r2SCAN gives Sr2Cu2Zn15 in R-3m an unscreened plasma energy of the conduction electrons of 4.79 eV, a minimum principal-axis bare plasma energy ħω_p,min of 4.34 eV, a lowest bulk plasmon energy of 11.90 eV, a −Re(ε)/Im(ε) at a wavelength of 633 nm of 0.62, a total solar absorptance of an opaque surface of 26 % and a luminous transmittance of a 10 nm thick film of 19 %.
HSE06 gives GaHfAs in P4/nmm (remark: doubtful: it includes the strain energy of another functional's geometry) an E_form of -0.6 eV per atom.
r2SCAN predicts that Pd₂IrZr₃ in Cmmm has a bulk resistivity times mean free path along the axis where the product is largest of 18.6 ×10⁻¹⁶ Ω m².
r2SCAN predicts that AuTiHf₂N in P4/mmm (remark: metallic, and in good metals electrons carry most of the heat) has a Pugh ratio (K/G) of 1.86, a speed of longitudinal sound waves of 4.99 km s⁻¹, a shear wave velocity of 2.79 km s⁻¹, a v_m of 3.11 km s⁻¹, a Debye temperature of 368 K and a κ_min of 0.93 W/mK.
r2SCAN predicts that RhLiK₂H₆ in P3̄m1 has an unsigned quadrupole coupling constant (QCC) of H of 0.067 MHz and a max. NQR freq. (H) of 0.053 MHz.
HSE06 gives MnKS₂ in C2/c a calculated smallest direct gap of 1.52 eV.
r2SCAN+rVV10 predicts that the (101̄7) IrSn₃S₈ surface in R3̄m (outermost layer 2 S (out of 3 S), subsurface S (out of 3 S), S, SnIr, S, 2 S (out of 3 S) and 2 Sn) has a vacuum work function of 6.6 eV.
r2SCAN+U gives Ti₂Cr₄O₉ in Cc an E_form of -2.6 eV per atom.